Simulation summary

Calculations on cubic AuPdIn (F-43m) with PET-MAD-S 1.6 (machine-learned potential) yield an E_f of -0.16 eV/atom. Calculations on Pa3NiAs6 (P4/nmm) with r²SCAN yield an E_f of -0.99 eV/atom.